First-principles data

Formula, Theory, Remark, Total thermal conductivity κ at room temperature [W/(m·K)], Electronic contribution to the thermal conductivity at room temperature [W/(m·K)], Vibrational thermal conductivity at room temperature [W/(m·K)]
a-Ni0.61Si0.33Ta0.06, r²SCAN, a learned potential made the glass; some cells are partly ordered; this method failed its lab check, 4.67, 3.94, 0.73
a-W0.64Ta0.24Cu0.12, r²SCAN, a learned potential made the glass; this method failed its lab check, 5.57, 4.98, 0.59